First-principles data

| Crystal | Space group | Functional | Remark | Result |
|---|---|---|---|---|
| LiZnPS4 | I-4 | r2SCANh | - | unit cell volume 298.5 Å³; number of formula units Z 2 |
| GeSe₄Zn₂ | I-4 | r2SCAN meta-GGA | - | volume of the conventional unit cell (Z = 2) 334.7 Å³; volume per atom 23.91 Å³ |
| MnNTi₃ | Pm-3m | r2SCAN meta-GGA | - | volume of the unit cell (5 atoms) 69.65 Å³ |
| Ge₂V | I4/mmm | DFT-LDA | - | conventional cell volume (Z = 2) 83.43 Å³; volume per atom 13.91 Å³ |
| GaNiV₄ | Cmmm | r2SCAN meta-GGA | - | volume of the conventional unit cell 153.5 Å³; number of formula units Z 2 |
| EuTcH8 | I4mm | r2SCAN meta-GGA | - | volume of the conventional unit cell 177.6 Å³; number of formula units Z 2; volume per atom 8.880 Å³ |
| AsPd₃Si₂Ti₃ | P-62m | r2SCAN meta-GGA | - | unit cell volume 136.3 Å³; number of atoms in the cell 9; volume per atom 15.14 Å³ |
| Bi₄Pt₃S₂ | P31m | r2SCAN+rVV10 | - | cell volume V 213.4 Å³; number of formula units Z 1 |
| chalcopyrite LiInTe2 | I-42d | r2SCAN meta-GGA | - | conventional cell volume 539.5 Å³; number of atoms in the cell 16 |
| AsSnTi₂ | P-6m2 | DFT (PBEsol) | - | unit cell volume (4 atoms) 72.68 Å³; volume per atom 18.17 Å³ |
| Cu₂GaGdO₇Sr₂ | Ima2 | r2SCAN+U | - | unit cell volume 680.7 Å³; number of atoms in the cell 52 |
| F₃Sb | Ama2 | r2SCAN+D3 | - | unit cell volume (Z = 4) 254.1 Å³; volume per atom 15.88 Å³ |
| LuNi₂Si₂ | I4/mmm | PET-OMAD-S (machine-learned potential) | - | unit cell volume 141.2 Å³; number of formula units Z 2 |
| AcBr₅Rb₂ | Pnma | HSEsol | - | cell volume 1140 Å³; number of formula units Z 4; volume per atom 35.61 Å³ |
| Zn3Al2S6 | C2 | r2SCAN meta-GGA | - | unit cell volume 447.3 Å³; number of formula units Z 2 |
| shandite-type In₂Ni₃S₂ | - | r2SCAN+rVV10 | - | unit cell volume (hexagonal axes) 332.4 Å³; number of atoms in the cell 21 |
| chalcopyrite CuGaTe₂ | - | optB86b-vdW | - | unit-cell volume 442.1 Å³; number of formula units Z 4 |
| Hf₂NbO₈Sn | Amm2 | PET-OMat-S (machine-learned potential) | - | cell volume V 278.5 Å³; number of formula units Z 2 |
| Al₂CaHfO₆ | R32 | DFT (PBEsol) | - | conventional cell volume (hexagonal axes) 293.4 Å³; number of formula units Z 3 |
| TiAl3-type Pd₃Ta | - | r2SCAN+rVV10 | - | unit-cell volume 121.0 Å³; number of atoms in the cell 8 |
| AgBrCl | P2₁/m | DFT-LDA | doubtful: it relaxed to a cell whose proportions differ from the given one's by over 8% | conventional cell volume 133.7 Å³; number of formula units Z 2 |
| V₂W₇ | P-3m1 | PET-OMat-S (machine-learned potential) | - | unit cell volume 140.0 Å³; number of atoms in the cell 9 |
| NbS₇SeSn₃ | R3m | DFT (PBEsol) | - | volume of the conventional unit cell (hexagonal axes, 36 atoms) 834.6 Å³ |
| MoIr2Pt | Ama2 | r2SCAN meta-GGA | - | unit cell volume 234.4 Å³; number of atoms in the cell 16 |
| O₅SbV | Cc | r2SCAN+U | - | unit cell volume 304.6 Å³; number of formula units Z 4 |
| AgNiO₄V | P4₁22 | r2SCAN+rVV10 | - | unit cell volume 313.3 Å³; number of formula units Z 4 |
| HgSe₂TeZn₂ | Cm | r2SCAN meta-GGA | - | conventional cell volume 320.2 Å³; number of atoms in the cell 12; volume per atom 26.69 Å³ |
| Ga₅Hg | P-6m2 | DFT-LDA | - | conventional cell volume (Z = 1) 110.1 Å³ |
| Fe₂MnPt | I4/mmm | DFT (PBEsol) | not the ground state | unit cell volume (8 atoms) 102.2 Å³; volume per atom 12.77 Å³ |
| CsHPd₂ | Fd-3m | DFT (PBEsol) | - | unit-cell volume 572.3 Å³; number of atoms in the cell 32; volume per atom 17.88 Å³ |
| F₆NbRb | Fm-3m | r2SCAN meta-GGA | - | unit cell volume 840.0 Å³; number of atoms in the cell 32 |
| BiCoZr₃ | P2₁/m | PET-OMat-S (machine-learned potential) | - | unit cell volume (10 atoms) 216.2 Å³ |